Calculated properties

| crystal | symmetry | method | result |
|---|---|---|---|
| O4PV | Cmmm, No. 65 | GGA-PBEsol | cell volume V 102.8 Å³; number of atoms in the cell 12 |
| SbBr4Cl | Cmcm | r²SCAN+D4 | cell volume V 865.7 Å³; number of atoms in the cell 24; volume per atom 36.07 Å³ |
| C16H32N8O4PtS4 | P-1 | r²SCAN+rVV10 | cell volume V 611.6 Å³; number of atoms in the cell 65; volume per atom 9.410 Å³ |
| intermetallic Ca10CuAg | I4/mmm, No. 139 | LDA | cell volume V (Z = 2) 798.2 Å³ |
| chromium vanadium selenide CrV3Se6 | R3, No. 146 | r²SCAN | cell volume V (hexagonal axes, 30 atoms) 603.9 Å³ |
| scandium copper silicide ScCu2Si2 | I4/mmm, No. 139 | r²SCAN | cell volume V (Z = 2) 144.9 Å³; volume per atom 14.49 Å³ |
| BeS3TeZn3 | R3m, No. 160 | r²SCAN | cell volume V (hexagonal axes, 24 atoms) 483.0 Å³; volume per atom 20.13 Å³ |
| GaB2N2P | P3m1 | GGA-PBEsol | cell volume V 58.06 Å³; number of formula units Z 1 |
| tungsten molybdenum carbide W4MoC5 | R-3m, No. 166 | r²SCAN | cell volume V (hexagonal axes, 30 atoms) 311.7 Å³ |
| C11b CuHf2 | - | SevenNet-l3i5 (machine-learned potential) | cell volume V 112.3 Å³; number of formula units Z 2 |
| intermetallic Ni7PdCu4Sn4 | Pmmm, No. 47 | HSEsol+SOC | cell volume V 206.8 Å³; number of atoms in the cell 16 |
| MgIn2SnN4 | I-42m | GGA-PBEsol | cell volume V (Z = 2) 235.5 Å³ |